Simulation summary

KOsOBr4 (C2/m)
functional: r2SCAN+rVV10
first-order pressure coefficient of the electronic gap: -39.0 meV/GPa
calculated dE_g/d ln V: 0.82 eV
calculated change in the smallest direct energy gap per unit volumetric strain: 0.89 eV
slope of ln(magnetic moment) vs. ln(volume): 0.43
K: 21.0 GPa

Sn2SeS3 (Pmn21)
functional: r2SCAN+rVV10
first-order pressure coefficient of the electronic gap: -69.0 meV/GPa
calculated dE_g/d ln V: 1.69 eV
calculated change in the smallest direct energy gap per unit volumetric strain: 1.34 eV
K: 24.5 GPa

AlGeF5 (Immm, #71)
functional: r2SCAN
first-order pressure coefficient of the electronic gap: -51.7 meV/GPa
calculated dE_g/d ln V: 4.65 eV
calculated change in the smallest direct energy gap per unit volumetric strain: 2.40 eV
K: 89.9 GPa

Sr3InP3 (Pnma, #62)
functional: r2SCAN+rVV10
first-order pressure coefficient of the electronic gap: -28.8 meV/GPa
calculated dE_g/d ln V: 1.29 eV
calculated change in the smallest direct energy gap per unit volumetric strain: 1.29 eV
K: 44.8 GPa

C3H9Cl2CuNO2 (P21/c)
functional: r2SCAN+rVV10
first-order pressure coefficient of the electronic gap: -96.5 meV/GPa
calculated dE_g/d ln V: 1.39 eV
calculated change in the smallest direct energy gap per unit volumetric strain: 1.39 eV
slope of ln(magnetic moment) vs. ln(volume): 0.03
K: 14.4 GPa

Eu3O4Br (Cmcm)
functional: r2SCAN
first-order pressure coefficient of the electronic gap: 7.8 meV/GPa
calculated dE_g/d ln V: -0.75 eV
calculated change in the smallest direct energy gap per unit volumetric strain: -0.75 eV
slope of ln(magnetic moment) vs. ln(volume): 0.11
K: 97.1 GPa

GeSeS (Pmm2)
functional: r2SCAN+rVV10
first-order pressure coefficient of the electronic gap: -63.5 meV/GPa
calculated dE_g/d ln V: 1.43 eV
calculated change in the smallest direct energy gap per unit volumetric strain: 1.43 eV
K: 22.5 GPa

Fe2VAl (Fm-3m)
functional: r2SCAN
first-order pressure coefficient of the electronic gap: -4.0 meV/GPa
calculated dE_g/d ln V: 0.96 eV
calculated change in the smallest direct energy gap per unit volumetric strain: 0.83 eV
K: 239 GPa

Ca3BiP (P4/mbm)
functional: r2SCAN+rVV10
first-order pressure coefficient of the electronic gap: 26.7 meV/GPa
calculated dE_g/d ln V: -1.10 eV
calculated change in the smallest direct energy gap per unit volumetric strain: -1.10 eV
K: 41.4 GPa

SrBiO3 (C2/c)
functional: r2SCAN
first-order pressure coefficient of the electronic gap: 6.1 meV/GPa
calculated dE_g/d ln V: -0.70 eV
calculated change in the smallest direct energy gap per unit volumetric strain: -0.94 eV
K: 116 GPa

ZnBe3O4 (I-42m)
functional: r2SCAN
first-order pressure coefficient of the electronic gap: 31.3 meV/GPa
calculated dE_g/d ln V: -6.32 eV
calculated change in the smallest direct energy gap per unit volumetric strain: -6.32 eV
K: 202 GPa

PtSeS (P2_1/m, #11)
functional: r2SCAN+rVV10
first-order pressure coefficient of the electronic gap: -339 meV/GPa
calculated dE_g/d ln V: 7.74 eV
calculated change in the smallest direct energy gap per unit volumetric strain: 5.67 eV
K: 22.9 GPa